At the r2SCAN+rVV10 level, Cd₂SeS (No. 156) shows a magnetic moment per formula unit of 0.00 μB. At the r²SCAN level, K₄Cu₃FeF₁₂ (No. 38) (remark: another spin order may be lower) shows a total spin moment per formula unit of 3.98 μB. At the PBEsol+SOC level, CoSi (No. 62) shows a magnetic moment per formula unit of 0.18 μB. At the PBE level, MnFeC2O6 (R-3) (remark: another spin order may be lower) shows a total magnetic moment per formula unit of 1.0 μB. At the r²SCAN level, BaMnCuAs₂ (No. 119) shows a total magnetic moment of 4.0 μB per formula unit. At the HSE06 level, Pb₃Sb₄O₉ (No. 166) shows a total magnetic moment of 0.00 μB/formula unit. At the r²SCAN level, W₃O₆(BO₃)₂ (No. 3) shows a magnetic moment per formula unit of 0.00 μB. At the r²SCAN level, Ba₂Sc₄Os₂SnGe (No. 129) shows a total magnetic moment of 0.00 μB/formula unit. At the r²SCAN level, ZrTiZn2 (P4/mmm) shows a total magnetic moment per formula unit of 0.00 μB. According to r²SCAN, CsGaH₄ (No. 198) has a magnetic moment of 0.00 μB/formula unit. According to HSE06, ScAlN₂ (No. 33) has a total spin moment of 0.00 μB/formula unit. At the r²SCAN level, Co₂Ge (No. 62) shows a M_tot per f.u. of 1.61 μ_B. At the vdW-DF-C09 level, Cr₄Cu₂CN (No. 25) shows a magnetic moment of 0.00 μB per formula unit. According to PBEsol, AlTaRuCo₅ (No. 25) (remark: another spin order may be lower) has a net moment of 1.39 μB/formula unit. According to r²SCAN, MgZrF6 (Fm-3m) has a net moment of 0.00 μB/formula unit. According to rMS-RPBEl, BaMoAsO₆ (No. 149) (remark: other calculations of this phase find no net moment) has a total magnetic moment of 0.98 μB per formula unit. At the r2SCAN+rVV10 level, La2BiO2 (I4/mmm) shows a total spin moment per formula unit of 0.00 μB. According to LDA, Ti₂Si₂O₇ (No. 12) (remark: other calculations of this phase find no net moment) has a total spin moment of 1.11 μB/formula unit. According to rev-vdW-DF2, GeICl (No. 62) has a net magnetic moment of 0.00 μB per formula unit. At the r2SCAN+rVV10 level, InCl₂F (No. 71) shows a magnetic moment per formula unit of 0.00 μB. At the r²SCAN level, V6FePt (Pm-3) shows a net magnetic moment of 0.00 μB per formula unit. At the HSE06 level, magnesite (MgCO₃) shows a magnetic moment per formula unit of 0.00 μB. According to r2SCAN+SOC, ScRuCo2C (P4/mmm) (remark: other calculations of this phase find no net moment) has a total spin moment per formula unit of 1.57 μB. At the r²SCAN level, NaMnFeF6 (P321) shows a total spin moment of 0.00 μB/formula unit.